First-principles data

Q: What does r²SCAN with HSE06 band edges give for Zn vacancy in ZnS (P3m1) (site 1b at 1/3 2/3 0.13, in the growth that favours it most)?
A: The formation energy with Fermi level at valence band top (charge +2) is 1.88 eV, the formation energy with Fermi level at valence band top (charge +1) is 2.98 eV, the formation energy with Fermi level at valence band top (charge -1) is 3.16 eV and the formation energy with Fermi level at valence band top (charge -2) is 4.48 eV.

Task: estimate the MACE-MPA-0 (machine-learned potential) result for SnAu₂Ba₂As(11-20) (P-6m2) (thickness t = 6.9 Å).
Answer: surface energy 0.6 J/m2

Task: estimate the PET-OMat-S (machine-learned potential) result for Co₂ZrSiGe (I4mm).
Answer: shear modulus (Hill average) 82.47 GPa, Young's modulus (Hill average) 212.2 GPa, elastic constant C11 251.2 GPa, elastic constant C12 122.2 GPa, elastic constant C13 118.6 GPa and elastic constant C33 268.3 GPa

Q: What does HSE06 give for LiAuNb (Cmme) (at the lattice parameters of NbAuAg)?
A: The theoretical band gap is 0.0 eV.

Q: What does r2SCAN give for TiAlCa₂O₆ (C2/m)?
A: The log moment slope with log volume is 0.35 and the hydrostatic bulk modulus is 181 GPa.

Q: What does r²SCAN+SOC give for Zn₃Rh₆NbHf₂ (Immm)?
A: The density of states within about 0.4 eV of the Fermi level is 0.419 states/eV per atom.

Q: What does r²SCAN+U give for β-NiB₄O₇ (300 K)?
A: The lattice thermal conductivity within one 100 nm grain (a) is 13 W/(m K), the lattice thermal conductivity within one 100 nm grain (b) is 15 W/(m K) and the lattice thermal conductivity within one 100 nm grain (c) is 19 W/(m K).

Q: What does r2SCAN give for Sr2Mn2OSe2F2 (I4/mmm)?
A: The hole mass (in the ab plane) is 1.3 m_e.

Q: What does r2SCAN give for AgBF₄ (Pnma)?
A: The vibrational free energy (50 K) is 72 meV/atom, the vibrational free energy (100 K) is 67 meV/atom, the vibrational free energy (200 K) is 51 meV/atom, the vibrational free energy (298 K) is 26 meV/atom, the vibrational free energy (600 K) is -83 meV/atom and the vibrational free energy (1000 K) is -281 meV/atom.

Task: estimate the r²SCAN with spin–orbit coupling result for Cu2MgS2 (P-3m1).
Answer: undoped Seebeck coefficient (a, 900 K) -608 μV/K and undoped Seebeck coefficient (c, 900 K) -469 μV/K

Task: estimate the r²SCAN+rVV10 result for BaTeF (C2/m).
Answer: isochoric specific heat at 298 K 0.253 J/(g K)

Task: estimate the HSE06 result for C₁₂H₉EuN₂O₈ (Cc).
Answer: theoretical band gap 1.8 eV

Q: What does r2SCAN give for Li₄SeO₅ (C2/c)?
A: The net magnetic moment is 0.0 μB/atom.

Task: estimate the r²SCAN+rVV10 result for GaCuBrCl₃ (P1) (300 K).
Answer: lattice thermal conductivity (a) 0.63 W/(m K), lattice thermal conductivity (b) 0.63 W/(m K) and lattice thermal conductivity (c) 0.96 W/(m K)

Q: What does r²SCAN+U give for MoNbCa₂O₆ (C2/m)?
A: The bulk modulus is 175 GPa.

Q: What does r²SCAN shifted to the HSE06 gap give for Rb2CeZn3F12 (R-3m)?
A: The refractive index at long wavelengths is 1.53, the electronic permittivity is 2.36, the refractive index at 589 nm is 1.56, the birefringence at long wavelengths is 0.031, the birefringence at 589 nm is 0.028 and the onset of direct absorption at 1 per μm is 3.39 eV.

Task: estimate the r²SCAN+rVV10 result for K3La3TiS8 (R-3m).
Answer: theoretical band gap 1.8 eV

In the lab, Sb2Se3 (Pnma) shows a density of 5.81 g/cm³ (orthorhombic, 298 K) and a cohesive energy of 2.82 eV per atom (heats of formation).
Task: estimate the r²SCAN+rVV10 result for orthorhombic Sb₂Se₃ (Pnma).
Answer: density 5.72 g/cm³, energy above competing phases -51 meV/atom and cohesive energy 3.01 eV/atom

Task: estimate the r2SCAN result for YTa(PO4)2(SO4) (Cc).
Answer: cohesive energy with spin-orbit coupling 5.85 eV/atom

Q: What does r2SCAN give for Cu₃GeSe₂S₂ (C2)?
A: The elastic constant (C46) is 0.2 GPa.

Task: estimate the r2SCAN result for Sr2SiN2F2 (P-3m1).
Answer: mean electron effective mass 0.59 m_e

Task: estimate the r²SCAN+rVV10 result for CdBi₂F₁₂ (P-1).
Answer: mean electron effective mass 0.83 m_e

Q: What does r2SCAN give for Nb₂TaB₆ (P6/mmm)?
A: The states at Fermi level with spin-orbit coupling is 0.32 per eV per atom and the cohesive energy with spin-orbit coupling is 7.10 eV/atom.

Q: What does HSE06 give for Al₂ScF₉ (P-3m1)?
A: The theoretical band gap is 9.3 eV.

Q: What does HSE06 with spin–orbit coupling give for electrons in Sr2InTaO6 (P21/c)?
A: The highest power factor over relaxation time (300 K) is 7.7 ×10¹⁰ W/(m K² s), the highest power factor over relaxation time (600 K) is 18 ×10¹⁰ W/(m K² s) and the highest power factor over relaxation time (900 K) is 22 ×10¹⁰ W/(m K² s).

Task: estimate the r²SCAN+rVV10 result for BiY₆As₃P₂ (C2/m).
Answer: states at the Fermi level 0.10 per eV per atom

Task: estimate the PBEsol result for SnCd₂La₅ (I4/mcm) (-3.6% equibiaxial strain in (001), other strain components zero).
Answer: density of states within about 0.4 eV of the Fermi level 1.193 states/eV per atom, energy relative to the unstrained cell 28.50 meV/atom and mean in-plane stress, positive in tension -4.625 GPa

Q: What does HSE06 give for Ga₂AgZr (P4/mmm) (+3% equibiaxial strain in (001), other strain components zero) (remark: without LO-TO splitting)?
A: The highest zone-center phonon frequency is 197 cm-1.

Task: estimate the HSE06 result for Np₂LaCs₃Te₆ (C2/m).
Answer: theoretical band gap 1.8 eV

Q: What does r²SCAN+rVV10 give for ordered HgTe₀.₈Se₀.₂ (R3m) (remark: without LO-TO splitting)?
A: The highest zone-center phonon frequency is 162 cm-1.

As measured, Ta5Si3 (I4/mcm) has a thermal conductivity of 9.965 W/(m K) (293 K).
Q: What does r2SCAN give for α-Ta5Si3 (I4/mcm) (at 300 K) (remark: metallic, and in good metals electrons carry most of the heat; the lattice part leaves out scattering by electrons, so may be too high)?
A: The electronic thermal conductivity by Wiedemann Franz at 300 K is 9.9 W/(m K), the lattice thermal conductivity (a) is 12 W/(m K), the lattice thermal conductivity (b) is 12 W/(m K) and the lattice thermal conductivity (c) is 11 W/(m K).

Task: estimate the r²SCAN shifted to the HSE06 gap result for K3Na3N2O8 (Pbcn).
Answer: refractive index at long wavelengths 1.58, electronic permittivity 2.50, refractive index at 589 nm 1.59, birefringence at long wavelengths 0.001, birefringence at 589 nm 0.001 and Abbe number 68